Computed values

We ran r²SCAN on Cu1 Hf1 Ir2 Mg2 in P4/mmm and found that its cell volume (6 atoms) is 94.68 Å³ and its volume per atom is 15.78 Å³.